First-principles data

Q: What does HSE12 give for Hg6S5Se (space group P31m, no. 157)?
A: The theoretical smallest direct gap is 0.672 eV.

Q: What does HSE give for Sn3SiO8 (space group I-42m, no. 121)?
A: The theoretical smallest direct gap is 3.273 eV and the hole mass (harmonic mean over directions) is 1.066 m_e.